First-principles data

Task: estimate the r²SCAN+rVV10 shifted to the HSE06 gap result for TlScTe2 in P63/mmc.
Answer: calculated absorption onset relative to the band gap 1.35 eV, photon energy hν at the 10 per micron onset of direct absorption 2.20 eV, α at 589 nm (direct transitions only) 3.4 per μm and ideal solar conversion efficiency of a 0.5 micron thick PV cell without phonon-assisted absorption 4.2 %

Q: What does r²SCAN shifted to the HSE06 gap give for La2 S4 Zn1 in No. 11?
A: The calculated absorption onset relative to the band gap is 1.36 eV, the photon energy hν at the 10 per micron onset of direct absorption is 3.35 eV, the α at 589 nm (direct transitions only) is 0.046 per μm and the ideal solar conversion efficiency of a 0.5 micron thick PV cell without phonon-assisted absorption is 5.1 %.

Task: estimate the r²SCAN shifted to the HSE06 gap result for As2 Cu2 K1 Na3 in No. 6.
Answer: calculated absorption onset relative to the band gap 0.52 eV, photon energy hν at the 10 per micron onset of direct absorption 1.98 eV and ideal solar conversion efficiency of a 0.5 micron thick PV cell without phonon-assisted absorption 17.7 %

Task: estimate the r²SCAN shifted to the HSE06 gap result for Cl9 Na2 O2 Pr4 in No. 11 (remark: 4f levels left out).
Answer: calculated absorption onset relative to the band gap 0.03 eV, photon energy hν at the 10 per micron onset of direct absorption 2.36 eV, α at 589 nm (direct transitions only) 2.7 per μm and ideal solar conversion efficiency of a 0.5 micron thick PV cell without phonon-assisted absorption 31.0 %

Q: What does r²SCAN+rVV10 shifted to the HSE06 gap give for Ca1 Cu1 Sc1 Te3 in No. 63?
A: The calculated absorption onset relative to the band gap is 0.31 eV, the photon energy hν at the 10 per micron onset of direct absorption is 2.09 eV, the α at 589 nm (direct transitions only) is 11 per μm and the ideal solar conversion efficiency of a 0.5 micron thick PV cell without phonon-assisted absorption is 20.3 %.

Q: What does r²SCAN+U shifted to the HSE06 gap give for Y2FeNpO8 in Cmmm?
A: The calculated absorption onset relative to the band gap is 0.14 eV, the photon energy hν at the 10 per micron onset of direct absorption is 3.62 eV, the α at 589 nm (direct transitions only) is 0.00 per μm and the ideal solar conversion efficiency of a 0.5 micron thick PV cell without phonon-assisted absorption is 6.2 %.

Task: estimate the r²SCAN+rVV10 shifted to the HSE06 gap result for S2 Sn1 in No. 166.
Answer: calculated absorption onset relative to the band gap 0.50 eV, photon energy hν at the 10 per micron onset of direct absorption 3.80 eV, α at 589 nm (direct transitions only) 0.00 per μm and ideal solar conversion efficiency of a 0.5 micron thick PV cell without phonon-assisted absorption 6.0 %

Task: estimate the r²SCAN+rVV10 shifted to the HSE06 gap result for Se3 Sn4 Te1 in No. 6.
Answer: calculated absorption onset relative to the band gap 0.40 eV, photon energy hν at the 10 per micron onset of direct absorption 1.69 eV, α at 589 nm (direct transitions only) 40 per μm and ideal solar conversion efficiency of a 0.5 micron thick PV cell without phonon-assisted absorption 19.5 %

Task: estimate the r²SCAN+rVV10 shifted to the HSE06 gap result for K1 Np1 Rb2 Se4 in No. 10.
Answer: calculated absorption onset relative to the band gap 0.25 eV, photon energy hν at the 10 per micron onset of direct absorption 1.31 eV, α at 589 nm (direct transitions only) 8.1 per μm and ideal solar conversion efficiency of a 0.5 micron thick PV cell without phonon-assisted absorption 22.4 %

Task: estimate the r²SCAN+U shifted to the HSE06 gap result for Cu2 F8 Ni1 in No. 14.
Answer: calculated absorption onset relative to the band gap 0.07 eV, photon energy hν at the 10 per micron onset of direct absorption 2.60 eV, α at 589 nm (direct transitions only) 0.00 per μm and ideal solar conversion efficiency of a 0.5 micron thick PV cell without phonon-assisted absorption 16.3 %

Q: What does r²SCAN shifted to the HSE06 gap give for monoclinic ZnAs2?
A: The calculated absorption onset relative to the band gap is 0.11 eV, the photon energy hν at the 10 per micron onset of direct absorption is 2.24 eV, the α at 589 nm (direct transitions only) is 7.7 per μm and the ideal solar conversion efficiency of a 0.5 micron thick PV cell without phonon-assisted absorption is 26.7 %.

Task: estimate the r²SCAN+U shifted to the HSE06 gap result for Sr4Fe3WO12 in P4/mmm.
Answer: calculated absorption onset relative to the band gap 0.22 eV, photon energy hν at the 10 per micron onset of direct absorption 1.55 eV, α at 589 nm (direct transitions only) 15 per μm and ideal solar conversion efficiency of a 0.5 micron thick PV cell without phonon-assisted absorption 24.8 %

Task: estimate the r²SCAN shifted to the HSE06 gap result for Cr2 Na2 S6 Ti1 in No. 12.
Answer: calculated absorption onset relative to the band gap 0.14 eV, photon energy hν at the 10 per micron onset of direct absorption 2.04 eV and ideal solar conversion efficiency of a 0.5 micron thick PV cell without phonon-assisted absorption 22.5 %

Q: What does r²SCAN+U+rVV10 shifted to the HSE06 gap give for Br2 Cl6 Tl3 W1 in No. 2?
A: The calculated absorption onset relative to the band gap is 0.22 eV, the photon energy hν at the 10 per micron onset of direct absorption is 2.10 eV, the α at 589 nm (direct transitions only) is 10 per μm and the ideal solar conversion efficiency of a 0.5 micron thick PV cell without phonon-assisted absorption is 24.9 %.

Task: estimate the r²SCAN+rVV10 shifted to the HSE06 gap result for C19H11N3 in No. 2.
Answer: calculated absorption onset relative to the band gap 0.04 eV, photon energy hν at the 10 per micron onset of direct absorption 2.51 eV, α at 589 nm (direct transitions only) 0.00 per μm and ideal solar conversion efficiency of a 0.5 micron thick PV cell without phonon-assisted absorption 10.5 %

Q: What does r²SCAN+rVV10 shifted to the HSE06 gap give for BaCaTe4 in P4/nbm?
A: The calculated absorption onset relative to the band gap is 1.09 eV, the photon energy hν at the 10 per micron onset of direct absorption is 2.16 eV, the α at 589 nm (direct transitions only) is 8.2 per μm and the ideal solar conversion efficiency of a 0.5 micron thick PV cell without phonon-assisted absorption is 8.3 %.

Task: estimate the r²SCAN+rVV10 shifted to the HSE06 gap result for As1 Ba2 Ge1 N1 in No. 11.
Answer: calculated absorption onset relative to the band gap 0.28 eV, photon energy hν at the 10 per micron onset of direct absorption 1.44 eV, α at 589 nm (direct transitions only) 34 per μm and ideal solar conversion efficiency of a 0.5 micron thick PV cell without phonon-assisted absorption 11.2 %

Q: What does r²SCAN shifted to the HSE06 gap give for Ag3 F7 Mg1 in No. 12?
A: The calculated absorption onset relative to the band gap is 0.00 eV, the photon energy hν at the 10 per micron onset of direct absorption is 1.63 eV, the α at 589 nm (direct transitions only) is 0.00 per μm and the ideal solar conversion efficiency of a 0.5 micron thick PV cell without phonon-assisted absorption is 26.5 %.

Task: estimate the r²SCAN shifted to the HSE06 gap result for BaEuCu2Se2F2 in P4mm.
Answer: calculated absorption onset relative to the band gap 0.25 eV, photon energy hν at the 10 per micron onset of direct absorption 3.16 eV, α at 589 nm (direct transitions only) 0.00 per μm and ideal solar conversion efficiency of a 0.5 micron thick PV cell without phonon-assisted absorption 12.8 %

Task: estimate the r²SCAN shifted to the HSE06 gap result for Ba1 Cu1 F7 Ru1 in No. 9.
Answer: calculated absorption onset relative to the band gap 0.01 eV, photon energy hν at the 10 per micron onset of direct absorption 2.73 eV, α at 589 nm (direct transitions only) 0.00 per μm and ideal solar conversion efficiency of a 0.5 micron thick PV cell without phonon-assisted absorption 9.0 %

Q: What does r²SCAN+rVV10 shifted to the HSE06 gap give for Np2 Pu1 Rb3 Se6 in No. 12?
A: The calculated absorption onset relative to the band gap is 0.09 eV, the photon energy hν at the 10 per micron onset of direct absorption is 1.87 eV, the α at 589 nm (direct transitions only) is 10 per μm and the ideal solar conversion efficiency of a 0.5 micron thick PV cell without phonon-assisted absorption is 25.3 %.

Task: estimate the r²SCAN+rVV10 shifted to the HSE06 gap result for Y2CuScTe5 in Cmc21.
Answer: calculated absorption onset relative to the band gap 0.51 eV, photon energy hν at the 10 per micron onset of direct absorption 1.47 eV, α at 589 nm (direct transitions only) 18 per μm and ideal solar conversion efficiency of a 0.5 micron thick PV cell without phonon-assisted absorption 11.8 %

Task: estimate the r²SCAN+U+rVV10 shifted to the HSE06 gap result for Br5 In2 Li1 Mn1 in No. 36.
Answer: calculated absorption onset relative to the band gap 0.38 eV, photon energy hν at the 10 per micron onset of direct absorption 3.49 eV, α at 589 nm (direct transitions only) 0.00 per μm and ideal solar conversion efficiency of a 0.5 micron thick PV cell without phonon-assisted absorption 7.4 %

Task: estimate the r²SCAN+rVV10 shifted to the HSE06 gap result for Br5 Cl1 Cs2 Os1 in No. 107.
Answer: calculated absorption onset relative to the band gap 1.22 eV, photon energy hν at the 10 per micron onset of direct absorption 2.70 eV, α at 589 nm (direct transitions only) 0.51 per μm and ideal solar conversion efficiency of a 0.5 micron thick PV cell without phonon-assisted absorption 7.1 %

Q: What does r²SCAN shifted to the HSE06 gap with spin–orbit coupling give for N3 Np1 Sr1 in No. 12?
A: The calculated absorption onset relative to the band gap is 0.01 eV, the photon energy hν at the 10 per micron onset of direct absorption is 1.07 eV, the α at 589 nm (direct transitions only) is 26 per μm and the ideal solar conversion efficiency of a 0.5 micron thick PV cell without phonon-assisted absorption is 31.2 %.

Q: What does r²SCAN+rVV10 shifted to the HSE06 gap give for Cr1 Cu1 Sr1 Te3 in No. 11?
A: The calculated absorption onset relative to the band gap is 0.19 eV, the photon energy hν at the 10 per micron onset of direct absorption is 1.51 eV, the α at 589 nm (direct transitions only) is 26 per μm and the ideal solar conversion efficiency of a 0.5 micron thick PV cell without phonon-assisted absorption is 13.9 %.

Task: estimate the r²SCAN+rVV10 shifted to the HSE06 gap result for Cu1 In1 Se2 in No. 121.
Answer: calculated absorption onset relative to the band gap 0.34 eV, photon energy hν at the 10 per micron onset of direct absorption 2.95 eV, α at 589 nm (direct transitions only) 0.00 per μm and ideal solar conversion efficiency of a 0.5 micron thick PV cell without phonon-assisted absorption 11.3 %

Q: What does r²SCAN+U+rVV10 shifted to the HSE06 gap give for Br6 K1 Ni1 Pd1 in No. 5?
A: The calculated absorption onset relative to the band gap is 0.08 eV, the photon energy hν at the 10 per micron onset of direct absorption is 2.45 eV, the α at 589 nm (direct transitions only) is 0.00 per μm and the ideal solar conversion efficiency of a 0.5 micron thick PV cell without phonon-assisted absorption is 20.8 %.

Q: What does r²SCAN+U shifted to the HSE06 gap give for Cr1 Fe3 Li3 O8 in No. 12?
A: The calculated absorption onset relative to the band gap is 0.22 eV, the photon energy hν at the 10 per micron onset of direct absorption is 2.33 eV, the α at 589 nm (direct transitions only) is 0.00 per μm and the ideal solar conversion efficiency of a 0.5 micron thick PV cell without phonon-assisted absorption is 15.7 %.

Task: estimate the r²SCAN+rVV10 shifted to the HSE06 gap result for Pt1 S1 Se1 in No. 11.
Answer: calculated absorption onset relative to the band gap 0.53 eV, photon energy hν at the 10 per micron onset of direct absorption 1.66 eV, α at 589 nm (direct transitions only) 44 per μm and ideal solar conversion efficiency of a 0.5 micron thick PV cell without phonon-assisted absorption 14.2 %

Q: What does r²SCAN+rVV10 shifted to the HSE06 gap give for Rb2Sc2TiS6 in C2/m?
A: The calculated absorption onset relative to the band gap is 0.37 eV, the photon energy hν at the 10 per micron onset of direct absorption is 2.41 eV, the α at 589 nm (direct transitions only) is 0.00 per μm and the ideal solar conversion efficiency of a 0.5 micron thick PV cell without phonon-assisted absorption is 13.3 %.

Task: estimate the r²SCAN+U shifted to the HSE06 gap result for Cr3 Mn3 O16 Sn2 in No. 8.
Answer: calculated absorption onset relative to the band gap 0.06 eV, photon energy hν at the 10 per micron onset of direct absorption 2.84 eV, α at 589 nm (direct transitions only) 0.00 per μm and ideal solar conversion efficiency of a 0.5 micron thick PV cell without phonon-assisted absorption 17.9 %